Within r2SCAN, rhombohedral Cs₂TlAsO₃ (space group R3m) is found to have a volume of the conventional unit cell (hexagonal axes) of 535.5 Å³ and a number of atoms in the cell of 21.
Within GFN1-xTB (tight binding), monoclinic ordered GaP₀.₆As₀.₂Sb₀.₂ (space group Cm) is found to have a volume of the conventional unit cell of 479.5 Å³ and a number of atoms in the cell of 20.
Within PBEsol, cubic SrLa₃Te₄ (space group Pm3̄m) is found to have a volume of the conventional unit cell of 265.1 Å³, a number of atoms in the cell of 8 and a volume per atom of 33.14 Å³.
Within r2SCAN, triclinic CuPt₂ScO₆ (space group P1̄) is found to have a volume of the conventional unit cell (40 atoms) of 446.0 Å³ and a volume per atom of 11.15 Å³.
Hg2Mn2O7 (space group Fd-3m) was studied in r2SCAN, where its volume of the conventional unit cell (Z = 8) equals 970.6 Å³ and its volume per atom equals 11.03 Å³.
cubic Sn₃ZrO (space group Pm3̄m) was studied in rMS-RPBEl, where its volume of the conventional unit cell equals 102.0 Å³, its number of atoms in the cell equals 5 and its volume per atom equals 20.40 Å³.
Within optB86b-vdW, berthierite (FeSb₂S₄) is found to have a volume of the conventional unit cell (Z = 4) of 549.9 Å³ and a volume per atom of 19.64 Å³.
TlSbO3 (space group C2/m) was studied in r2SCAN+rVV10, where its volume of the conventional unit cell (Z = 4) equals 367.4 Å³.